DFT results

TiF4 [P-1]
functional: r2SCAN+rVV10
shear elastic modulus: 11.7 GPa
elastic modulus (E): 29.3 GPa
transverse contraction ratio: 0.25
mass density: 3.21 g/cm3
bulk modulus (K): 17.8 GPa
universal anisotropic index: 2.9
experiment: TiF4 (Pnma): density 2.84 g/cm³ (powder, 283 K)

TaRhB3 [Cmcm]
functional: DFT (r2SCAN)
shear elastic modulus: 178 GPa
elastic modulus (E): 450 GPa
transverse contraction ratio: 0.26
mass density: 11.2 g/cm3
bulk modulus (K): 316 GPa
universal anisotropic index: 0.05

Sr2OsO5 [Pnma]
functional: DFT (r2SCAN)
shear elastic modulus: 59.1 GPa
elastic modulus (E): 148 GPa
transverse contraction ratio: 0.25
mass density: 6.84 g/cm3
bulk modulus (K): 98.1 GPa
universal anisotropic index: 0.10

KLiS [P63/mmc]
functional: r2SCAN+rVV10
shear elastic modulus: 23 GPa
elastic modulus (E): 55 GPa

Sc2C [Fd-3m]
functional: DFT (r2SCAN)
shear elastic modulus: 56.5 GPa
elastic modulus (E): 140 GPa
transverse contraction ratio: 0.24
mass density: 3.19 g/cm3
bulk modulus (K): 89.1 GPa
universal anisotropic index: 0.58

W4Al3B4 [Immm]
functional: DFT (r2SCAN)
shear elastic modulus: 162 GPa
elastic modulus (E): 401 GPa

Y3RhIrPtZn3 [P-6]
functional: DFT (r2SCAN)
shear elastic modulus: 34.8 GPa
elastic modulus (E): 94.6 GPa
transverse contraction ratio: 0.36
mass density: 9.22 g/cm3
bulk modulus (K): 113 GPa
universal anisotropic index: 0.70

Be2GeSiP4 [I-4]
functional: DFT (r2SCAN)
shear elastic modulus: 73 GPa
elastic modulus (E): 175 GPa

CuMoO4-III
functional: DFT (r2SCAN)
shear elastic modulus: 53.6 GPa
elastic modulus (E): 137 GPa
transverse contraction ratio: 0.28
mass density: 5.56 g/cm3
bulk modulus (K): 75.5 GPa
universal anisotropic index: 2.7
experiment: bulk modulus 67 GPa (α, second-order Birch-Murnaghan fit, B' fixed at 4, high-pressure powder XRD)

Ca5Sm2Rh [P21/m]
functional: DFT-PBEsol
shear elastic modulus: 10 GPa
elastic modulus (E): 25 GPa

SrNiCuGe [R3m]
functional: DFT (r2SCAN)
shear elastic modulus: 32.7 GPa
elastic modulus (E): 85.4 GPa
transverse contraction ratio: 0.31
mass density: 5.96 g/cm3
bulk modulus (K): 69.6 GPa
universal anisotropic index: 2.8

Na2S5 [Pnma]
functional: DFT (r2SCAN)
shear elastic modulus: 10.7 GPa
elastic modulus (E): 27.2 GPa
transverse contraction ratio: 0.27
mass density: 2.11 g/cm3
bulk modulus (K): 19.7 GPa
universal anisotropic index: 0.26
experiment: density 2.08 g/cm³

ErSnTe [P4/nmm]
functional: DFT-PBEsol
shear elastic modulus: 38 GPa
elastic modulus (E): 94 GPa

Th5Sn3 [P63/mcm]
functional: r2SCAN+rVV10
shear elastic modulus: 39 GPa
elastic modulus (E): 101 GPa

SrCoAsO6 [P312]
functional: r2SCAN+U
shear elastic modulus: 54.2 GPa
elastic modulus (E): 141 GPa
transverse contraction ratio: 0.30
mass density: 4.73 g/cm3
bulk modulus (K): 109 GPa
universal anisotropic index: 1.3

Ti3PtC [Cmcm]
functional: DFT (r2SCAN)
shear elastic modulus: 86 GPa
elastic modulus (E): 225 GPa

MnFeGe2 [P21]
functional: DFT (r2SCAN)
shear elastic modulus: 51 GPa
elastic modulus (E): 130 GPa

Sr5Al2Sb6 [Pbam]
functional: r2SCAN+rVV10
shear elastic modulus: 27 GPa
elastic modulus (E): 66 GPa
experiment: Sr5Al2Sb6 (Pnma): shear modulus 18.9 GPa (speed of sound)

MoCo5 [P-62m]
functional: DFT (r2SCAN)
shear elastic modulus: 93.0 GPa
elastic modulus (E): 245 GPa
transverse contraction ratio: 0.32
mass density: 9.55 g/cm3
bulk modulus (K): 220 GPa
universal anisotropic index: 0.20

CuGaAl4Se8 [P-4]
functional: DFT (r2SCAN)
shear elastic modulus: 28 GPa
elastic modulus (E): 69 GPa

Ca2Pt3AgAl4 [P-4m2]
functional: DFT (r2SCAN)
shear elastic modulus: 22.1 GPa
elastic modulus (E): 61.9 GPa
transverse contraction ratio: 0.40
mass density: 7.67 g/cm3
bulk modulus (K): 100 GPa
universal anisotropic index: 1.3

SrIrPtGa2 [P4/nmm]
functional: DFT (r2SCAN)
shear elastic modulus: 37.9 GPa
elastic modulus (E): 102 GPa
transverse contraction ratio: 0.35
mass density: 10.5 g/cm3
bulk modulus (K): 113 GPa
universal anisotropic index: 0.12

Tm3Mn3Ga2Si [P-62m]
functional: DFT (r2SCAN)
shear elastic modulus: 59.6 GPa
elastic modulus (E): 143 GPa
transverse contraction ratio: 0.20
mass density: 8.08 g/cm3
bulk modulus (K): 80.4 GPa
universal anisotropic index: 0.49

La4ZnTe3 [Cmmm]
functional: r2SCAN+rVV10
shear elastic modulus: 27 GPa
elastic modulus (E): 69 GPa

PtGaSn [F-43m]
functional: DFT (r2SCAN)
shear elastic modulus: 28.2 GPa
elastic modulus (E): 78.5 GPa
transverse contraction ratio: 0.39
mass density: 10.6 g/cm3
bulk modulus (K): 118 GPa
universal anisotropic index: 0.00

KPt2In5 [Immm]
functional: DFT (r2SCAN)
shear elastic modulus: 24 GPa
elastic modulus (E): 63 GPa

Sr3LaGe4O12 [Im-3m]
functional: r2SCAN+rVV10
shear elastic modulus: 121 GPa
elastic modulus (E): 301 GPa

V4GaSiC2 [P-6m2]
functional: DFT (r2SCAN)
shear elastic modulus: 131 GPa
elastic modulus (E): 323 GPa

Sc3NiGe3 [C2/m]
functional: DFT (r2SCAN)
shear elastic modulus: 66.0 GPa
elastic modulus (E): 165 GPa
transverse contraction ratio: 0.25
mass density: 5.56 g/cm3
bulk modulus (K): 108 GPa
universal anisotropic index: 0.07

GeSiTe3 [P-31m]
functional: r2SCAN+D4
shear elastic modulus: 13 GPa
elastic modulus (E): 33 GPa

ScHfRuRh [P4mm]
functional: DFT (r2SCAN)
shear elastic modulus: 78.8 GPa
elastic modulus (E): 205 GPa
transverse contraction ratio: 0.30
mass density: 10.6 g/cm3
bulk modulus (K): 173 GPa
universal anisotropic index: 0.14

In2SiTe [I-42d]
functional: r2SCAN+rVV10
shear elastic modulus: 22 GPa
elastic modulus (E): 58 GPa